Simulation summary

Within r²SCAN+U, Mo2O12Y5 [C2/m, no. 12] is found to have an elastic constant C11 of 304 GPa, an elastic constant C12 of 102 GPa, an elastic constant C13 of 126 GPa, an elastic constant C22 of 311 GPa, an elastic constant C23 of 88.9 GPa and an elastic constant C33 of 291 GPa. Ba2Nb2O7 [Cmc21] was studied in r²SCAN, where its elastic constant C11 equals 271 GPa, its elastic constant C12 equals 49.0 GPa, its elastic constant C13 equals 110 GPa, its elastic constant C22 equals 115 GPa, its elastic constant C23 equals 6.5 GPa and its elastic constant C33 equals 104 GPa.